First-principles data

| formula | space group | functional | result |
|---|---|---|---|
| CuCoIrO6 | P-1 | r²SCAN+U | NN Co–O separation 1.87 angstrom; NN Ir–O separation 1.87 angstrom; NN Cu–O separation 1.96 angstrom |
| TlHgPS$_4$ | P2$_1$/m | r²SCAN+rVV10 | NN P–S separation 2.00 angstrom; NN Hg–S separation 2.44 angstrom; NN Tl–S separation 3.28 angstrom |